Calculated properties

the (110) CaZnTeO₅ surface (C2/c, monoclinic) (thickness t = 10.1 Å) was studied in HSE, where its surface electron affinity χ equals 3.23 eV.
the (011̄2) AgCoF₃ surface (R3̄c, rhombohedral) (top layer F, then Co, from the bulk band edges) was studied in HSE, where its surface electron affinity χ equals 3.61 eV.
the (010) VP₄ surface (C2/c, monoclinic) (top layer 2 P, then 2 P and V, from the bulk band edges) was studied in HSE, where its surface electron affinity χ equals 4.25 eV.
Within TASK, a nanosheet of BaSe₂O₅ (C2/c, monoclinic) (1 ML) is found to have a surface electron affinity χ of 2.26 eV.
Within r²SCAN, the (010) LaYO₃ surface (Imma, orthorhombic) (top layer a half-occupied layer of LaO, then O, from the bulk band edges) is found to have a surface electron affinity χ of -0.74 eV.
Within HSE, the (110) Ba₂Ir₃O₈ surface (C2/m, monoclinic) (thickness t = 11.1 Å) is found to have a surface electron affinity χ of 3.34 eV.
Within r²SCAN, the (10-1) surface of CuRuF6 (P-1) (ending in half a plane of F over 2 F and CuRu, from the bulk band edges) is found to have a surface electron affinity χ of 6.91 eV.
Within r²SCAN, the (112̄) La₅Nb₂O₁₂ surface (C2/m, monoclinic) (top layer O, then NbO₄, from the bulk band edges) is found to have a surface electron affinity χ of 2.17 eV.
A sheet of In4Se3S was studied in r²SCAN (remark: doubtful), where its electron affinity χ equals 4.26 eV.
Within HSE, the (110) surface of FeAs2 (Pnnm) (ending in As over As and 2 Fe, from the bulk band edges) is found to have a surface electron affinity χ of 4.52 eV.
Within GGA-PBEsol, a (11-20) film of HgAsP (about 9 Å thick (on the ordered crystal's own axes)) is found to have an electron affinity χ of 4.47 eV.
Within HSE, the (100) Ag₂HgGeTe₄ surface (I4̄2m, tetragonal) (thickness t = 6.3 Å) is found to have a surface electron affinity χ of 4.05 eV.
the (123) Ba₆Mg₇F₂₆ surface (Immm, orthorhombic) (top layer a half-occupied layer of F, then F, 2 F, F, a half-occupied layer of F and MgF₅, from the bulk band edges) was studied in HSE, where its surface electron affinity χ equals 0.33 eV.
the (201̄) Tl₂Sn₂S₃ surface (C2/c, monoclinic) (top layer TlSnS, then S, from the bulk band edges) was studied in HSE, where its surface electron affinity χ equals 3.55 eV.
The (001) surface of BaMoO3 (C2221) (ending in Mo over BaO3, from the bulk band edges) was studied in r2SCAN+U, where its surface electron affinity χ equals 3.56 eV.
the (010) MgSiPAs surface (Cc, monoclinic) (thickness t = 4.1 Å) was studied in HISS, where its surface electron affinity χ equals 4.02 eV.
The (010) facet of cobaltite (CoAsS) (top layer S, then Co, from the bulk band edges) was studied in HSE, where its surface electron affinity χ equals 4.26 eV.
As measured, ZnO (P63mc) has a surface electron affinity of 4.17 eV (conduction band minimum relative to vacuum). the (210) rock-salt ZnO surface (Fm3̄m, cubic) (top layer ZnO, then ZnO, from the bulk band edges) was studied in HSE, where its surface electron affinity χ equals 3.33 eV.
the (0001) PtSe₂ surface (R3̄m, rhombohedral) (top layer Se, then Pt, from the bulk band edges) was studied in HSE, where its surface electron affinity χ equals 4.61 eV.
The (010) surface of CsEuBr3 (Pnma) (ending in CsBr over Br, from the bulk band edges) was studied in r2SCAN+rVV10, where its surface electron affinity χ equals 1.08 eV.
the (100) SrCaMgSbP surface (Cmc2₁, orthorhombic) (top layer SrCaMgSbP, then SrCaMgSbP, from the bulk band edges) was studied in HSE, where its surface electron affinity χ equals 2.47 eV.
Within HSE, the (001) SrSe₂O₅ surface (P1̄, triclinic) (top layer O, then Se, from the bulk band edges) is found to have a surface electron affinity χ of 2.75 eV.
Within HSE, the (110) Ag₃In(PO₄)₂ surface (C2/m, monoclinic) (top layer AgO (out of AgPO), then P (out of AgPO) and 2 O, from the bulk band edges) is found to have a surface electron affinity χ of 4.44 eV.
The (110) surface of Ag2CdSiTeS3 (Cm) (ending in half a plane of Cd over Te, from the bulk band edges) was studied in r²SCAN, where its surface electron affinity χ equals 3.97 eV.
Within HSE, the (100) ZrP₂O₇ surface (Pa3̄, cubic) (top layer O, then P, from the bulk band edges) is found to have a surface electron affinity χ of 4.26 eV.
Within HSE, the (100) BaZnGeSe₄ surface (Ama2, orthorhombic) (top layer a half-occupied layer of Ba, then Se, from the bulk band edges) is found to have a surface electron affinity χ of 2.14 eV.
The (11-20) surface of Mg2CdZn2Se5 (R3m) (8.2 Å film) was studied in HISS, where its surface electron affinity χ equals 3.45 eV.
the (110) Ga₂GeTe surface (I4̄2d, tetragonal) (top layer Ga, then GeTe, from the bulk band edges) was studied in HSE, where its surface electron affinity χ equals 3.78 eV.
The (010) surface of BaMnFeF7 (P21/c) (ending in F over F, from the bulk band edges) was studied in r2SCAN+U, where its surface electron affinity χ equals 4.47 eV.
the (010) Na₂Ir(OH)₆ surface (P1̄, triclinic) (top layer H, then O, from the bulk band edges) was studied in HSE, where its surface electron affinity χ equals 2.72 eV.
Within optB86b-vdW, the (100) surface of AgBGeO4 (I-4) (12.1 Å film) is found to have a surface electron affinity χ of 3.98 eV.
the (100) Rb₂NbO₃F surface (I4mm, tetragonal) (thickness t = 10.0 Å) was studied in r²SCAN, where its surface electron affinity χ equals 2.99 eV.